| Compound | Symmetry | Theory | Result |
|---|---|---|---|
| C5H10Ag2N4S2 | P2/c | r2SCAN+rVV10 | layer thickness between outermost atomic planes 6.28 Å; repeat distance per layer in the bulk 6.37 Å; shortest interatomic distance between layers 2.25 Å |
| TiTaSe4 | P2/m | r2SCAN+rVV10 | layer thickness between outermost atomic planes 3.19 Å; relaxation strain of the exfoliated layer 0.0 %; repeat distance per layer in the bulk 6.36 Å; shortest interatomic distance between layers 3.76 Å |
| PaOICl | R3m | r2SCAN+rVV10 | layer thickness between outermost atomic planes 4.34 Å; relaxation strain of the exfoliated layer 0.0 %; repeat distance per layer in the bulk 7.53 Å; shortest interatomic distance between layers 3.89 Å |
| ZnAs2O4 | P21/c | r2SCAN+rVV10 | layer thickness between outermost atomic planes 5.74 Å; repeat distance per layer in the bulk 8.73 Å; shortest interatomic distance between layers 3.16 Å |